Calculated properties

formula & symmetry & system & method & result \\
\hline
IrCa3Sr & C2/m, monoclinic & - & r2SCAN meta-GGA & E_f -0.25 eV per atom \\
PtY4SeS2 & P2/m, monoclinic & - & r2SCAN meta-GGA & C11 129 GPa; C12 43.2 GPa; C13 59.4 GPa; C22 144 GPa; C23 61.6 GPa; C33 120 GPa \\
AuSn(10-11) [P63/mmc]/RuSi(100) [P213] & - & - & r2SCAN+rVV10 & shortest distance across the interface 2.54 Å \\
InHgAsSe & R3m, rhombohedral & [1-100], [11-20] shear strain component = +1.12% & PET-OMat-S (machine-learned potential) & strain energy Es 0.213 meV atom⁻¹; τ 0.223 GPa \\
CuHf4GeC2 & P-6m2, hexagonal & - & DFT (PBEsol) & frequency of the lowest Γ-point optical mode (negative values denote imaginary frequencies) 40.70 1/cm \\
Y2CF & R-3m, rhombohedral & - & r2SCAN meta-GGA & E_f -1.73 eV per atom \\
GaInMg & F-43m, cubic & - & r2SCAN meta-GGA & interband ε2 at 3 eV 22; interband ε2 at 5 eV 3.0 \\
Pt3FeZr2Si4 & P-4m2, tetragonal & - & r2SCAN meta-GGA & silicon 3p occupation number per atom 3.0; normalized first moment of the occupied Si 3p projected density of states about EF -4.42 eV \\
V3AlLi2S8 & C2/m, monoclinic & - & r2SCAN meta-GGA & net magnetization 0.29 μ_B/atom \\
IrRhEuSi2 & I-4m2, tetragonal & - & HSE06 hybrid DFT & calculated bandgap energy 0.00 eV \\
Zn4TiSc5 & P4/mmm, tetragonal & - & r2SCAN meta-GGA & Sc 3d PDOS at EF (states/eV/Sc atom) 0.98; Ti 3d PDOS at EF (states/eV/Ti atom) 0.58; Zn 3d PDOS at EF (states/eV/Zn atom) 0.018 \\
wollastonite-type calcium metagermanate & - & - & HSE06 hybrid DFT & calculated direct band gap 5.51 eV; calculated fundamental gap including spin–orbit effects 5.37 eV \\
LiRb2PO4 & Cmc21, orthorhombic & - & r2SCAN meta-GGA & C44 10.3 GPa; C55 10.2 GPa; C66 10.0 GPa \\
Ta2CuLaO7Cl & P4/mmm, tetragonal & - & r2SCAN+U & Cu-projected spin moment magnitude from a calculation with spin-orbit coupling 0.67 Bohr magnetons \\
MgBr2 on BiITe & - & - & r2SCAN+rVV10 & interlayer binding energy per unit area 9.47 meV Å⁻²; interlayer distance d 3.69 Å; interfacial dipole -0.0819 eV \\
CsYbGaS3 & Cmcm & - & r2SCAN+rVV10 & absolute value of the nuclear quadrupole coupling constant of gallium 30.8 MHz; position of the highest-frequency peak in the gallium NQR spectrum 16.4 MHz \\